Compound	Space group	System	Theory	Remark	Result
B2 ScPt	Pm-3m	-	PET-OMAD-S (machine-learned potential)	-	Voigt–Reuss–Hill shear modulus 40.79 GPa; modulus of elasticity (Hill average) 111.3 GPa; C11 168.4 GPa; C12 121.6 GPa; C44 59.24 GPa; VRH Poisson's ratio 0.365
monoclinic CuCoF6	C2/c, monoclinic	-	r²SCAN+U	-	energy by which FM order is favored over the best competing order -148.7 meV per magnetic atom
tetragonal NiPuO2(OH)4·2H2O	I4, tetragonal	-	r²SCAN+rVV10	-	formation energy from the elements -1.42 eV atom⁻¹
rhombohedral sodium titanium disulfide (NaTiS2)	R-3m, rhombohedral	-	DFT-PBEsol	-	density of states within about 0.2 eV of the Fermi energy 0.621 states/eV per atom; average electron speed at the Fermi level 3.115 10⁵ m/s; Voigt–Reuss–Hill shear modulus 42.05 GPa; modulus of elasticity (Hill average) 104.4 GPa; C11 135.8 GPa; C12 32.52 GPa
CuNbBr6	P1	-	r²SCAN+D4	-	density 4.52 g/cm³
monoclinic Ag2SrTa2O7	C2/m, monoclinic	-	DFT (r2SCAN)	-	cell volume per atom 14.2 A^3/atom
Cs2Rb5Tl2Br9	Amm2	-	r²SCAN+rVV10	-	net spin moment 0.00 μB/atom
cubic LaIn3	Pm-3m, cubic	+3% uniaxial deformation along [110]	PBE+D3(BJ)	doubtful	average electron speed at the Fermi level 5.738 10⁵ m/s
cubic VFeSb	-	-	TPSS	-	calculated band-gap energy 0.45 eV
orthorhombic Na2IrAs	Cmcm, orthorhombic	-	DFT (r2SCAN)	-	cell volume per atom 20.9 A^3/atom
trigonal GaBP2	P3m1, trigonal	(0001) in-plane biaxial strain of +2%	SevenNet-l3i5 (machine-learned potential)	-	cell volume per atom 16.4 A^3/atom
trigonal ordered Mg0.5Zn0.5Se	P3m1, trigonal	(0001) in-plane biaxial strain of -0.5%	SevenNet-l3i5 (machine-learned potential)	-	cell volume per atom 25.3 A^3/atom
tetragonal rubidium perrhenate (RbReO4)	I-42m, tetragonal	-	optB86b-vdW	-	net spin moment 0.00 μB/atom
orthorhombic LiTiCl4	Fmmm, orthorhombic	-	r²SCAN+rVV10	-	formation energy from the elements -2.00 eV atom⁻¹
cubic TaCo3	Pm-3m, cubic	same cell size and shape as TaIr3	DFT (r2SCAN)	-	net spin moment 0.93 μB/atom
antifluorite rubidium selenide	-	-	WC	doubtful	hole eff. mass (directional harmonic avg.) 2.393 m₀